crystal	symmetry	system	lab value	functional	result
ScCoC2	Amm2	-	-	r²SCAN	lowest ω_opt(Γ) (< 0 if imaginary) 217.5 1/cm; orientation-averaged linear thermal expansion coefficient α_L(300 K) 7.411 ppm/°C; average Grüneisen parameter at 300 K 1.353; Cp (300 K) 73.36 J/(mol K); entropy at 298.15 K 68.36 J/(mol K)
ScS	P-6m2	-	-	GGA-PBEsol	lowest ω_opt(Γ) (< 0 if imaginary) 296.9 1/cm; orientation-averaged linear thermal expansion coefficient α_L(300 K) 10.45 ppm/°C; α_⊥c(300 K) 10.96 ppm/°C; c-axis coefficient of thermal expansion (CTE) at 300 K 9.441 ppm/°C; average Grüneisen parameter at 300 K 1.491; Cp (300 K) 47.06 J/(mol K)
CaPbTi₂O₆	Amm2	-	-	PET-OMAD-S (machine-learned potential)	lowest ω_opt(Γ) (< 0 if imaginary) 68.44 1/cm; orientation-averaged linear thermal expansion coefficient α_L(300 K) 3.343 ppm/°C; average Grüneisen parameter at 300 K 0.189; Cp (300 K) 199.3 J/(mol K); entropy at 298.15 K 220.9 J/(mol K)
CdAs₂O₆	P3̄1m	-	-	PET-OMAD-S (machine-learned potential)	lowest ω_opt(Γ) (< 0 if imaginary) 132.0 1/cm; orientation-averaged linear thermal expansion coefficient α_L(300 K) 7.598 ppm/°C; average Grüneisen parameter at 300 K 1.089; Cp (300 K) 161.91 J/(mol K); entropy at 298.15 K 156.60 J/(mol K)
L21 ZrCu₂In	-	at 2 GPa	-	PET-OMAD-S (machine-learned potential)	lowest ω_opt(Γ) (< 0 if imaginary) 135.8 1/cm; orientation-averaged linear thermal expansion coefficient α_L(300 K) 13.37 ppm/°C; average Grüneisen parameter at 300 K 2.044; Cp (300 K) 98.04 J/(mol K); entropy at 298.15 K 147.56 J/(mol K)
SrCaMgAsP	Cmc2₁	-	-	r²SCAN	lowest ω_opt(Γ) (< 0 if imaginary) 80.99 1/cm; orientation-averaged linear thermal expansion coefficient α_L(300 K) 13.34 ppm/°C; average Grüneisen parameter at 300 K 1.201; Cp (300 K) 117.80 J/(mol K); entropy at 298.15 K 160.80 J/(mol K)
BaBe₂N₂	I4/mcm	-	-	GGA-PBEsol	lowest ω_opt(Γ) (< 0 if imaginary) 84.98 1/cm; orientation-averaged linear thermal expansion coefficient α_L(300 K) 9.020 ppm/°C; c-axis coefficient of thermal expansion (CTE) at 300 K 28.65 ppm/°C; average Grüneisen parameter at 300 K 1.280; Cp (300 K) 81.70 J/(mol K); entropy at 298.15 K 86.25 J/(mol K)
Sr₃PCl₃	Pm3̄m	-	-	PET-OMAD-S (machine-learned potential)	lowest ω_opt(Γ) (< 0 if imaginary) 50.18 1/cm; orientation-averaged linear thermal expansion coefficient α_L(300 K) 15.47 ppm/°C; average Grüneisen parameter at 300 K 1.271; Cp (300 K) 170.73 J/(mol K); entropy at 298.15 K 279.44 J/(mol K)
MgAg₂Sn	P4/mmm	-	-	r²SCAN	lowest ω_opt(Γ) (< 0 if imaginary) 69.76 1/cm; orientation-averaged linear thermal expansion coefficient α_L(300 K) 23.09 ppm/°C; average Grüneisen parameter at 300 K 2.526; Cp (300 K) 102.72 J/(mol K); entropy at 298.15 K 176.00 J/(mol K)
tetragonal PdO	-	-	linear thermal expansion coefficient = 7.7 10⁻⁶/K (tetragonal, along c, 293 to 1023 K), linear thermal expansion coefficient = 6.7 10⁻⁶/K (tetragonal, along a, 293 to 1023 K), heat capacity = 31.4 J/(mol K) (298 K)	r²SCAN	lowest ω_opt(Γ) (< 0 if imaginary) 156.8 1/cm; orientation-averaged linear thermal expansion coefficient α_L(300 K) 5.178 ppm/°C; α_⊥c(300 K) 5.002 ppm/°C; c-axis coefficient of thermal expansion (CTE) at 300 K 5.529 ppm/°C; average Grüneisen parameter at 300 K 1.061; Cp (300 K) 38.50 J/(mol K)
NiAs-type ScTe	P63/mmc	-	-	PET-OMAD-S (machine-learned potential)	lowest ω_opt(Γ) (< 0 if imaginary) 114.6 1/cm; orientation-averaged linear thermal expansion coefficient α_L(300 K) 10.77 ppm/°C; α_⊥c(300 K) -12.93 ppm/°C; c-axis coefficient of thermal expansion (CTE) at 300 K 58.17 ppm/°C; average Grüneisen parameter at 300 K 1.196; Cp (300 K) 48.24 J/(mol K)
ordered Ge₀.₂₅Sn₀.₇₅O₂	C2/m	-	-	GGA-PBEsol	lowest ω_opt(Γ) (< 0 if imaginary) 115.0 1/cm; orientation-averaged linear thermal expansion coefficient α_L(300 K) 4.456 ppm/°C; average Grüneisen parameter at 300 K 0.952; Cp (300 K) 55.83 J/(mol K); entropy at 298.15 K 52.29 J/(mol K)